Simulation summary

[r²SCAN] W2Al in P-3m1: DOS at EF with SOC = 0.50 per eV per atom, atomization energy per atom with SOC = 6.28 eV per atom
[r²SCAN] Hf2MoRu in P4/mmm: DOS at EF with SOC = 0.75 per eV per atom
[r²SCAN] NaCl-type gallium(II) telluride: DOS at EF with SOC = 0.38 per eV per atom
[r²SCAN] MgZn3Sb3 in R-3: DOS at EF with SOC = 0.28 per eV per atom